DFT results

With r²SCAN with spin-orbit coupling, we obtain for GaYBa2Te5 (Cmc21, #36) a spin splitting at the conduction edge in r2SCAN of 13 meV, a linear coefficient of the conduction edge's spin splitting in r2SCAN of 0.65 eV Å, a share of Rashba's pattern in the conduction edge's spins in r2SCAN of 81 %, a share of the conduction edge's spins on one axis in r2SCAN of 89 %, an overall share of the conduction edge's spins on one axis in r2SCAN of 89 % and a valley splitting of the valence edge in r2SCAN of 0.000 meV.